Q: What does r²SCAN give for a (110)-oriented surface of cubic Zr₄CN₃ (space group Pm3̄m, no. 221) (top layer a half-occupied layer of Zr₂N₂, then Zr₂CN)?
A: The work function Φ is 2.26 eV.

Task: estimate the r²SCAN result for the (113) surface of Sc2NiSi3 (space group Fmmm) (no spin).
Answer: work function Φ 4.18 eV